Within HSE06, cubic perovskite SrFeO3 in Pm-3m (+1.5% biaxial strain in the (110) plane) is found to have a lowest optical phonon frequency at Γ (imaginary shown as negative) of 142.0 1/cm.
BaMn<sub>2</sub>SbAs in I4mm was studied in HSE06 (remark: not the ground state; doubtful: it relaxed to a cell whose proportions differ from the given one's by over 8%), where its lowest optical phonon frequency at Γ (imaginary shown as negative) equals 56.67 1/cm.